Computed values

PBEsol+DMFT gives Ti4N (Pm-3m) a Sommerfeld parameter γ of 15.080 mJ/(mol K²).